Within r²SCAN+rVV10, AgAuSe [Fddd] is found to have a unit cell volume of 1079 Å³ and a number of formula units Z of 16.

Within DFT (LDA), TaWCSe2 [P3m1] is found to have a unit cell volume (5 atoms) of 79.71 Å³.

Bi₂Sb₂Te₃ [R3̄m] was studied in rev-vdW-DF2, where its unit cell volume (hexagonal axes) equals 708.3 Å³ and its number of atoms in the cell equals 21.

Fe₇Ni₂ [P3̄m1] was studied in DFT-r2SCAN, where its unit cell volume equals 104.2 Å³ and its number of atoms in the cell equals 9.

Within DFT-r2SCAN, Cu5ZnO8 [F-43m] is found to have a unit cell volume (56 atoms) of 560.0 Å³.

Within DFT-r2SCAN, TiGeO₄ [Cmmm] is found to have a unit cell volume (12 atoms) of 119.1 Å³ and a volume per atom of 9.929 Å³.

Within MS2, La2ScAlO6 [P-6m2] is found to have a unit cell volume (10 atoms) of 175.2 Å³.

YAlBr₆ [R3] was studied in r²SCAN+rVV10, where its unit cell volume (hexagonal axes, Z = 3) equals 731.0 Å³.

RuIr₃Ni₂ [P3m1] was studied in PET-OMat-S (machine-learned potential), where its unit cell volume (Z = 1) equals 80.35 Å³.

Within DFT (LDA), GePTe₃ [R3̄] is found to have a unit cell volume (hexagonal axes, 30 atoms) of 799.7 Å³.

Hf₂ZrS₄TeSe [Cm] was studied in PET-OMAD-S+D3(BJ) (machine-learned potential), where its unit cell volume (Z = 2) equals 399.6 Å³ and its volume per atom equals 22.20 Å³.

Mg₃ZrO₅ [Cmcm] was studied in DFT-r2SCAN, where its unit cell volume (36 atoms) equals 359.6 Å³.